Calculated properties

[HSE06 + SOC] MgSO4·H2O (C2/c), holes (remark: The holes are so heavy that they may hop rather than move in bands, which the calculation assumes): 300 K Seebeck coefficient when doped to 1e+18 carriers per cubic centimeter = 715 uV/K, 300 K Seebeck coefficient when doped to 1e+19 carriers per cubic centimeter = 517 uV/K, 300 K Seebeck coefficient when doped to 1e+20 carriers per cubic centimeter = 322 uV/K, 300 K Seebeck coefficient when doped to 1e+21 carriers per cubic centimeter = 153 uV/K
[HSE06 + SOC] Mg2SnS4 (Pnma), electrons: 300 K Seebeck coefficient when doped to 1e+18 carriers per cubic centimeter = -470 uV/K, 300 K Seebeck coefficient when doped to 1e+19 carriers per cubic centimeter = -292 uV/K, 300 K Seebeck coefficient when doped to 1e+20 carriers per cubic centimeter = -161 uV/K, 300 K Seebeck coefficient when doped to 1e+21 carriers per cubic centimeter = -40 uV/K
[HSE06 + SOC] ScAlTeO₆ (P3̄1c, trigonal), electrons as charge carriers: 300 K Seebeck coefficient when doped to 1e+18 carriers per cubic centimeter = -612 uV/K, 300 K Seebeck coefficient when doped to 1e+19 carriers per cubic centimeter = -414 uV/K, 300 K Seebeck coefficient when doped to 1e+20 carriers per cubic centimeter = -222 uV/K, 300 K Seebeck coefficient when doped to 1e+21 carriers per cubic centimeter = -76 uV/K
[r2SCAN + SOC] GeSe (R-3m), electrons (remark: The undoped crystal's own electrons and holes change the coefficient by 10 μV/K or more up to 10¹⁹ per cm³ at 300 K, up to 10²⁰ at 600 K and up to 10²⁰ at 900 K, and the second set's often at heavier doping and lower temperature too. Those values hang on the gap, and on giving electrons and holes the same relaxation time. r2SCAN usually makes a gap too narrow. HSE06 gives these bands a gap of 0.23 eV): 300 K Seebeck coefficient when doped to 1e+18 carriers per cubic centimeter = -180 uV/K, 300 K Seebeck coefficient when doped to 1e+19 carriers per cubic centimeter = -275 uV/K, 300 K Seebeck coefficient when doped to 1e+20 carriers per cubic centimeter = -125 uV/K, 300 K Seebeck coefficient when doped to 1e+21 carriers per cubic centimeter = -36 uV/K
[r2SCAN + SOC] K₂TiF₆ (P6₃mc, hexagonal), holes (remark: The holes are so heavy that they may hop rather than move in bands, which the calculation assumes): 300 K Seebeck coefficient when doped to 1e+18 carriers per cubic centimeter = 830 uV/K, 300 K Seebeck coefficient when doped to 1e+19 carriers per cubic centimeter = 631 uV/K, 300 K Seebeck coefficient when doped to 1e+20 carriers per cubic centimeter = 433 uV/K, 300 K Seebeck coefficient when doped to 1e+21 carriers per cubic centimeter = 238 uV/K
[r2SCAN + SOC] Rb₂GeSi₃O₉ (P6₃/m, hexagonal), electrons as charge carriers: 300 K Seebeck coefficient when doped to 1e+18 carriers per cubic centimeter = -392 uV/K, 300 K Seebeck coefficient when doped to 1e+19 carriers per cubic centimeter = -202 uV/K, 300 K Seebeck coefficient when doped to 1e+20 carriers per cubic centimeter = -60 uV/K
[r2SCAN + SOC] Ba2Bi2O7 (Imma), electrons (remark: The undoped crystal's own electrons and holes change the coefficient by 10 μV/K or more up to 10¹⁸ per cm³ at 600 K and up to 10¹⁹ at 900 K, and the second set's often at heavier doping and lower temperature too. Those values hang on the gap, and on giving electrons and holes the same relaxation time. r2SCAN usually makes a gap too narrow. HSE06 gives these bands a gap of 1.47 eV): 300 K Seebeck coefficient when doped to 1e+18 carriers per cubic centimeter = -355 uV/K, 300 K Seebeck coefficient when doped to 1e+19 carriers per cubic centimeter = -170 uV/K, 300 K Seebeck coefficient when doped to 1e+20 carriers per cubic centimeter = -50 uV/K
[r2SCAN + SOC] La₂NSeF (C2/m, monoclinic), holes: 300 K Seebeck coefficient when doped to 1e+18 carriers per cubic centimeter = 688 uV/K, 300 K Seebeck coefficient when doped to 1e+19 carriers per cubic centimeter = 490 uV/K, 300 K Seebeck coefficient when doped to 1e+20 carriers per cubic centimeter = 291 uV/K, 300 K Seebeck coefficient when doped to 1e+21 carriers per cubic centimeter = 94 uV/K
[HSE06 + SOC] Na(C2H5O2N)(NO3) (Cc), electrons: 300 K Seebeck coefficient when doped to 1e+18 carriers per cubic centimeter = -683 uV/K, 300 K Seebeck coefficient when doped to 1e+19 carriers per cubic centimeter = -485 uV/K, 300 K Seebeck coefficient when doped to 1e+20 carriers per cubic centimeter = -288 uV/K, 300 K Seebeck coefficient when doped to 1e+21 carriers per cubic centimeter = -102 uV/K
[r2SCAN + SOC] MgAl2Se4 (R-3m), electrons: 300 K Seebeck coefficient when doped to 1e+18 carriers per cubic centimeter = -299 uV/K, 300 K Seebeck coefficient when doped to 1e+19 carriers per cubic centimeter = -126 uV/K, 300 K Seebeck coefficient when doped to 1e+20 carriers per cubic centimeter = -87 uV/K, 300 K Seebeck coefficient when doped to 1e+21 carriers per cubic centimeter = -57 uV/K
[r2SCAN + SOC] HfPtGe (Pnma), holes (remark: The undoped crystal's own electrons and holes change the coefficient by 10 μV/K or more up to 10²⁰ per cm³ at 300 K, up to 10²¹ at 600 K and up to 10²¹ at 900 K, and the second set's often at heavier doping and lower temperature too. Those values, of which some even have their sign reversed, hang on the overlap, and on giving electrons and holes the same relaxation time. HSE06 gives these bands no gap): 300 K Seebeck coefficient when doped to 1e+18 carriers per cubic centimeter = -17 uV/K, 300 K Seebeck coefficient when doped to 1e+19 carriers per cubic centimeter = -14 uV/K, 300 K Seebeck coefficient when doped to 1e+20 carriers per cubic centimeter = 21 uV/K, 300 K Seebeck coefficient when doped to 1e+21 carriers per cubic centimeter = 54 uV/K
[r2SCAN + SOC] RbCdZrF₇ (Cmcm, orthorhombic), holes (remark: The holes are so heavy that they may hop rather than move in bands, which the calculation assumes): 300 K Seebeck coefficient when doped to 1e+18 carriers per cubic centimeter = 798 uV/K, 300 K Seebeck coefficient when doped to 1e+19 carriers per cubic centimeter = 600 uV/K, 300 K Seebeck coefficient when doped to 1e+20 carriers per cubic centimeter = 401 uV/K, 300 K Seebeck coefficient when doped to 1e+21 carriers per cubic centimeter = 199 uV/K